Calculated properties

compound  symmetry  method  result
hexagonal MgGeN2  P-6m2, hexagonal  PET-OMat-S (machine-learned potential)  volume of the unit cell (Z = 1) 45.54 Å³
tetragonal SrCu  I4/mmm, tetragonal  DFT (PBEsol)  volume of the unit cell (16 atoms) 499.1 Å³
TiHf2TaSi4  Pmmm  DFT (PBEsol)  volume of the unit cell 127.0 Å³; number of atoms in the cell 8
tetragonal Mn2CoZn  P4mm, tetragonal  HSEsol  volume of the unit cell 57.17 Å³; number of formula units Z 1
cubic NbOsIrZn  F-43m, cubic  r2SCAN meta-GGA  volume of the unit cell (16 atoms) 237.4 Å³
In6P4SbAs  Pm  PET-OMat-S (machine-learned potential)  volume of the unit cell (Z = 1) 341.9 Å³
HfW5Ga2  P-4m2  SOGGA  volume of the unit cell 124.9 Å³; number of formula units Z 1; volume per atom 15.61 Å³
tetragonal HfZn2Ga  P4/mmm, tetragonal  PET-OMat-S (machine-learned potential)  volume of the unit cell (Z = 1) 65.87 Å³